DFT results

When Ag2PtZrO5 (Cmcm) is calculated with DFT-r2SCAN, the cell volume V (Z = 8) is 978.5 Å³.
We ran r2SCAN+U on Ca₂CuFeO₆ (R3̄) and found that its conventional cell volume (hexagonal axes) is 315.6 Å³ and its number of formula units Z is 3.
When ScAuAl (P6̄2c) is calculated with r2SCAN+D3(BJ)-ATM, the cell volume V is 328.5 Å³ and the number of formula units Z is 6.
When Mo₂GeN (P6₃/mmc) is calculated with HSE03+SOC, the volume of the unit cell is 100.3 Å³ and the number of atoms in the cell is 8.